First-principles data

At the r²SCAN level, triclinic AgGe2Si21O48 [P1, No. 1] shows a unit cell volume (72 atoms) of 913.7 Å³ and a volume per atom of 12.69 Å³.
According to SOGGA, orthorhombic HfRhPdAg [Pmmm, No. 47] has a cell volume V of 62.02 Å³, a number of atoms in the cell of 4 and a volume per atom of 15.50 Å³.
At the PBE level, trigonal CaGeMoO6 [P312, No. 149] shows a volume of the conventional unit cell of 114.8 Å³ and a number of atoms in the cell of 9.
According to r²SCAN, cubic Y6Tl2C [Fm-3m, No. 225] has a unit cell volume of 940.0 Å³ and a number of formula units Z of 4.
According to PET-OMat-S (machine-learned potential), rhombohedral Ga2AsBi [R3m, No. 160] has a volume of the unit cell (hexagonal axes) of 344.2 Å³ and a number of atoms in the cell of 12.
At the PET-OMat-S (machine-learned potential) level, orthorhombic Au2Ag4InSn3 [Amm2, No. 38] shows a unit cell volume of 429.4 Å³ and a number of atoms in the cell of 20.
At the LDA level, cubic double perovskite lead scandium niobate shows a unit-cell volume (Z = 4) of 513.3 Å³.
At the PBEsol level, tetragonal CaFe2P2 [I4/mmm, No. 139] shows a volume of the unit cell of 138.2 Å³ and a number of formula units Z of 2.
According to r²SCAN, tetragonal Ta2NbAl5 [I4/mmm, No. 139] has a volume of the unit cell of 259.0 Å³, a number of atoms in the cell of 16 and a volume per atom of 16.19 Å³.
At the PBE level, trigonal Zr2NbO6 [P-3m1, No. 164] shows a conventional cell volume of 97.50 Å³ and a number of atoms in the cell of 9.
At the PET-OMAD-S (machine-learned potential) level, CsInCdCl6 [P312] shows a unit cell volume of 296.7 Å³ and a number of formula units Z of 1.
According to WC, α-zirconium monosilicide has a unit cell volume of 139.2 Å³, a number of atoms in the cell of 8 and a volume per atom of 17.41 Å³.
According to SG4, monoclinic Ag4CuAl3 [P2/m, No. 10] has a unit cell volume (Z = 1) of 123.6 Å³.
According to HSE06, ScNb3O9 [P21/m] has a volume of the conventional unit cell (Z = 2) of 339.0 Å³.
According to r²SCAN, tetragonal RbCdCl2Br [P4/mmm, No. 123] has a volume of the conventional unit cell of 150.1 Å³ and a number of formula units Z of 1.
According to MACE-MPA-0 (machine-learned potential), hexagonal SrPtPb [P-6m2, No. 187] has a volume of the unit cell (3 atoms) of 82.75 Å³.